| Crystal | Symmetry | Case | Method | Remark | Result |
|---|---|---|---|---|---|
| CrZrSe3F | P-1, No. 2 | - | r²SCAN+rVV10 | the magnetic order is undecided | largest atomic magnetic moment 2.98 μ_B; μ_0M_s 0.28 T; unsigned degree of spin polarisation at E_F 76 %; energy of the lowest non-ferromagnetic order relative to the ferromagnetic state 0.0 meV per magnetic atom |
| TaSi2 | Fddd, No. 70 | +6.75% shear strain between [100] and [001] | HISS | - | min. optical phonon freq. at Γ (imag. as negative) 152.6 cm-1 |